Calculated properties

| Crystal | Symmetry | Theory | Electronic specific heat coefficient [mJ/(mol K²)] |
|---|---|---|---|
| CaZrCo2 | P4/mmm | PBEsol+DMFT | 13.472 |
| NbSi | Pnma | PBEsol+DMFT | 2.996 |